Task: estimate the PBEsol+DMFT result for Ni5Pt3 in I-4m2.
Answer: electronic heat capacity coefficient γ 68.904 mJ/(mol K²)

Task: estimate the PBEsol+DMFT result for TiTe4 in P4/mcc.
Answer: electronic heat capacity coefficient γ 3.140 mJ/(mol K²)

Task: estimate the PBEsol+DMFT result for FeCr3V2 in R-3m.
Answer: electronic heat capacity coefficient γ 32.784 mJ/(mol K²)

Task: estimate the PBEsol+DMFT result for TiZrN2 in Pmmn.
Answer: electronic heat capacity coefficient γ 4.024 mJ/(mol K²)